First-principles data

- BaCu6As2 in P4/mmm: r2SCAN Ba 5d projected DOS at the Fermi level (states/eV per Ba atom) 0.23, Cu 3d projected DOS at the Fermi level (states/eV per Cu atom) 0.15, As 4s projected DOS at the Fermi level (states/eV per As atom) 0.014, As 4p projected DOS at the Fermi level (states/eV per As atom) 0.53
- SrFeRuO6 in P312: r2SCAN+U average phonon frequency of the Sr atoms 123 cm-1, average phonon frequency of the Fe atoms 329 cm-1, average phonon frequency of the Ru atoms 250 cm-1, average phonon frequency of the O atoms 436 cm-1